## inverse spinel magnesium gallium oxide (Imma), n-type conduction
HSE06 + SOC results
Seebeck coefficient at 300 K (doping 1e+18 per cm³): -335 μV/K
Seebeck coefficient at 300 K (doping 1e+19 per cm³): -153 μV/K
Seebeck coefficient at 300 K (doping 1e+20 per cm³): -42 μV/K

## Ga8BiAs7 (F-43m), positive charge carriers (holes)
r²SCAN + SOC results
remark: The undoped crystal's own electrons and holes change the coefficient by 10 μV/K or more up to 10¹⁹ per cm³ at 300 K, up to 10¹⁹ at 600 K and up to 10²⁰ at 900 K, and the second set's often at heavier doping and lower temperature too. Those values, of which some even have their sign reversed, hang on the gap, and on giving electrons and holes the same relaxation time. r2SCAN can close a real gap
Seebeck coefficient at 300 K (doping 1e+18 per cm³): 11 μV/K
Seebeck coefficient at 300 K (doping 1e+19 per cm³): 188 μV/K
Seebeck coefficient at 300 K (doping 1e+20 per cm³): 77 μV/K
Seebeck coefficient at 300 K (doping 1e+21 per cm³): 27 μV/K

## LaMg3As3 (P6_3/mmc), positive charge carriers (holes)
HSE06 + SOC results
Seebeck coefficient at 300 K (doping 1e+18 per cm³): 544 μV/K
Seebeck coefficient at 300 K (doping 1e+19 per cm³): 346 μV/K
Seebeck coefficient at 300 K (doping 1e+20 per cm³): 148 μV/K
Seebeck coefficient at 300 K (doping 1e+21 per cm³): 35 μV/K

## Mg6SeS5 (C2/m), holes
HSE06 + SOC results
Seebeck coefficient at 300 K (doping 1e+18 per cm³): 593 μV/K
Seebeck coefficient at 300 K (doping 1e+19 per cm³): 398 μV/K
Seebeck coefficient at 300 K (doping 1e+20 per cm³): 217 μV/K
Seebeck coefficient at 300 K (doping 1e+21 per cm³): 87 μV/K

## Ba(ClO3)2·H2O (C2/c), holes
r²SCAN + SOC results
remark: The holes are so heavy that they may hop rather than move in bands, which the calculation assumes
Seebeck coefficient at 300 K (doping 1e+18 per cm³): 764 μV/K
Seebeck coefficient at 300 K (doping 1e+19 per cm³): 566 μV/K
Seebeck coefficient at 300 K (doping 1e+20 per cm³): 367 μV/K
Seebeck coefficient at 300 K (doping 1e+21 per cm³): 168 μV/K

## lithium gallium disulfide (LiGaS2) (Pna2_1), positive charge carriers (holes)
HSE06 + SOC results
Seebeck coefficient at 300 K (doping 1e+18 per cm³): 518 μV/K
Seebeck coefficient at 300 K (doping 1e+19 per cm³): 324 μV/K
Seebeck coefficient at 300 K (doping 1e+20 per cm³): 159 μV/K
Seebeck coefficient at 300 K (doping 1e+21 per cm³): 68 μV/K

## KPd2O3 (R-3m), n-type conduction
HSE06 + SOC results
Seebeck coefficient at 300 K (doping 1e+18 per cm³): -741 μV/K
Seebeck coefficient at 300 K (doping 1e+19 per cm³): -542 μV/K
Seebeck coefficient at 300 K (doping 1e+20 per cm³): -344 μV/K
Seebeck coefficient at 300 K (doping 1e+21 per cm³): -148 μV/K

## C4H6FKN2O6S (P-1), holes
HSE06 + SOC results
remark: The holes are so heavy that they may hop rather than move in bands, which the calculation assumes
Seebeck coefficient at 300 K (doping 1e+18 per cm³): 731 μV/K
Seebeck coefficient at 300 K (doping 1e+19 per cm³): 532 μV/K
Seebeck coefficient at 300 K (doping 1e+20 per cm³): 333 μV/K
Seebeck coefficient at 300 K (doping 1e+21 per cm³): 127 μV/K

## rock-salt SrO (Fm-3m), holes
r²SCAN + SOC results
Seebeck coefficient at 300 K (doping 1e+18 per cm³): 719 μV/K
Seebeck coefficient at 300 K (doping 1e+19 per cm³): 522 μV/K
Seebeck coefficient at 300 K (doping 1e+20 per cm³): 333 μV/K
Seebeck coefficient at 300 K (doping 1e+21 per cm³): 180 μV/K

## Ba3SrMg2Si4O14 (Cm), n-type conduction
r²SCAN + SOC results
Seebeck coefficient at 300 K (doping 1e+18 per cm³): -398 μV/K
Seebeck coefficient at 300 K (doping 1e+19 per cm³): -207 μV/K
Seebeck coefficient at 300 K (doping 1e+20 per cm³): -65 μV/K

## Ge5Te4S (Imm2), holes
r²SCAN + SOC results
remark: The undoped crystal's own electrons and holes change the coefficient by 10 μV/K or more up to 10¹⁹ per cm³ at 600 K and up to 10¹⁹ at 900 K, and the second set's often at heavier doping and lower temperature too. Those values hang on the gap, and on giving electrons and holes the same relaxation time. r2SCAN usually makes a gap too narrow. HSE06 gives these bands a gap of 0.47 eV
Seebeck coefficient at 300 K (doping 1e+18 per cm³): 321 μV/K
Seebeck coefficient at 300 K (doping 1e+19 per cm³): 163 μV/K
Seebeck coefficient at 300 K (doping 1e+20 per cm³): 86 μV/K
Seebeck coefficient at 300 K (doping 1e+21 per cm³): 36 μV/K

## indium oxide hydroxide (InO(OH)) (Pmn2_1), positive charge carriers (holes)
r²SCAN + SOC results
Seebeck coefficient at 300 K (doping 1e+18 per cm³): 696 μV/K
Seebeck coefficient at 300 K (doping 1e+19 per cm³): 499 μV/K
Seebeck coefficient at 300 K (doping 1e+20 per cm³): 308 μV/K
Seebeck coefficient at 300 K (doping 1e+21 per cm³): 160 μV/K

## magnesium metavanadate (MgV2O6) (C2/c), positive charge carriers (holes)
r²SCAN + SOC results
Seebeck coefficient at 300 K (doping 1e+18 per cm³): 670 μV/K
Seebeck coefficient at 300 K (doping 1e+19 per cm³): 472 μV/K
Seebeck coefficient at 300 K (doping 1e+20 per cm³): 277 μV/K
Seebeck coefficient at 300 K (doping 1e+21 per cm³): 105 μV/K

## SnO(SO4) (C2/c), positive charge carriers (holes)
HSE06 + SOC results
remark: The holes are so heavy that they may hop rather than move in bands, which the calculation assumes
Seebeck coefficient at 300 K (doping 1e+18 per cm³): 781 μV/K
Seebeck coefficient at 300 K (doping 1e+19 per cm³): 582 μV/K
Seebeck coefficient at 300 K (doping 1e+20 per cm³): 384 μV/K
Seebeck coefficient at 300 K (doping 1e+21 per cm³): 185 μV/K

## La2Zr2O5S2 (I4/mmm), positive charge carriers (holes)
r²SCAN + SOC results
Seebeck coefficient at 300 K (doping 1e+18 per cm³): 514 μV/K
Seebeck coefficient at 300 K (doping 1e+19 per cm³): 318 μV/K
Seebeck coefficient at 300 K (doping 1e+20 per cm³): 145 μV/K
Seebeck coefficient at 300 K (doping 1e+21 per cm³): 48 μV/K

## KCuThS3 (Cmcm), n-type conduction
HSE06 + SOC results
Seebeck coefficient at 300 K (doping 1e+18 per cm³): -488 μV/K
Seebeck coefficient at 300 K (doping 1e+19 per cm³): -292 μV/K
Seebeck coefficient at 300 K (doping 1e+20 per cm³): -123 μV/K
Seebeck coefficient at 300 K (doping 1e+21 per cm³): -30 μV/K

## Mg6SnO8 (Fm-3m), positive charge carriers (holes)
HSE06 + SOC results
Seebeck coefficient at 300 K (doping 1e+18 per cm³): 753 μV/K
Seebeck coefficient at 300 K (doping 1e+19 per cm³): 554 μV/K
Seebeck coefficient at 300 K (doping 1e+20 per cm³): 356 μV/K
Seebeck coefficient at 300 K (doping 1e+21 per cm³): 158 μV/K

## Ba3ZnON2 (P4/mmm), n-type conduction
r²SCAN + SOC results
remark: The undoped crystal's own electrons and holes change the coefficient by 10 μV/K or more up to 10¹⁸ per cm³ at 600 K and up to 10¹⁹ at 900 K, and the second set's often at heavier doping and lower temperature too. Those values hang on the gap, and on giving electrons and holes the same relaxation time. r2SCAN usually makes a gap too narrow. HSE06 gives these bands a gap of 1.21 eV
Seebeck coefficient at 300 K (doping 1e+18 per cm³): -496 μV/K
Seebeck coefficient at 300 K (doping 1e+19 per cm³): -302 μV/K
Seebeck coefficient at 300 K (doping 1e+20 per cm³): -132 μV/K
Seebeck coefficient at 300 K (doping 1e+21 per cm³): -39 μV/K

## Ag2MgSnS4 (P-42m), positive charge carriers (holes)
r²SCAN + SOC results
remark: The undoped crystal's own electrons and holes change the coefficient by 10 μV/K or more up to 10¹⁹ per cm³ at 900 K, and the second set's often at heavier doping and lower temperature too. Those values hang on the gap, and on giving electrons and holes the same relaxation time. r2SCAN usually makes a gap too narrow. HSE06 gives these bands a gap of 1.58 eV
Seebeck coefficient at 300 K (doping 1e+18 per cm³): 594 μV/K
Seebeck coefficient at 300 K (doping 1e+19 per cm³): 399 μV/K
Seebeck coefficient at 300 K (doping 1e+20 per cm³): 218 μV/K
Seebeck coefficient at 300 K (doping 1e+21 per cm³): 96 μV/K

## Sr6ScGa(BO3)6 (R-3), n-type conduction
r²SCAN + SOC results
remark: The electrons are so heavy that they may hop rather than move in bands, which the calculation assumes
Seebeck coefficient at 300 K (doping 1e+18 per cm³): -792 μV/K
Seebeck coefficient at 300 K (doping 1e+19 per cm³): -594 μV/K
Seebeck coefficient at 300 K (doping 1e+20 per cm³): -395 μV/K
Seebeck coefficient at 300 K (doping 1e+21 per cm³): -190 μV/K

## rock-salt SrTe (Fm-3m), holes
HSE06 + SOC results
Seebeck coefficient at 300 K (doping 1e+18 per cm³): 457 μV/K
Seebeck coefficient at 300 K (doping 1e+19 per cm³): 263 μV/K
Seebeck coefficient at 300 K (doping 1e+20 per cm³): 99 μV/K
Seebeck coefficient at 300 K (doping 1e+21 per cm³): 27 μV/K

## aluminum orthoniobate (AlNbO4) (C2/m), n-type conduction
r²SCAN + SOC results
Seebeck coefficient at 300 K (doping 1e+18 per cm³): -594 μV/K
Seebeck coefficient at 300 K (doping 1e+19 per cm³): -397 μV/K
Seebeck coefficient at 300 K (doping 1e+20 per cm³): -211 μV/K
Seebeck coefficient at 300 K (doping 1e+21 per cm³): -85 μV/K

## Y2Ti2O5Se2 (I4/mmm), positive charge carriers (holes)
r²SCAN + SOC results
remark: The undoped crystal's own electrons and holes change the coefficient by 10 μV/K or more up to 10¹⁹ per cm³ at 600 K and up to 10²⁰ at 900 K, and the second set's often at heavier doping and lower temperature too. Those values, of which some even have their sign reversed, hang on the gap, and on giving electrons and holes the same relaxation time. r2SCAN usually makes a gap too narrow. HSE06 gives these bands a gap of 1.13 eV
Seebeck coefficient at 300 K (doping 1e+18 per cm³): 476 μV/K
Seebeck coefficient at 300 K (doping 1e+19 per cm³): 278 μV/K
Seebeck coefficient at 300 K (doping 1e+20 per cm³): 89 μV/K
Seebeck coefficient at 300 K (doping 1e+21 per cm³): 66 μV/K

## BaGeOF4 (Pbcm), n-type conduction
r²SCAN + SOC results
Seebeck coefficient at 300 K (doping 1e+18 per cm³): -423 μV/K
Seebeck coefficient at 300 K (doping 1e+19 per cm³): -231 μV/K
Seebeck coefficient at 300 K (doping 1e+20 per cm³): -79 μV/K